Simulation summary

Q: What does r²SCAN+U give for CrHfF₆ (I4/mmm, no. 139)?
A: The magnitude of e²qQ/h at the Hf site is 1348 MHz and the max. NQR freq. (Hf) is 289 MHz.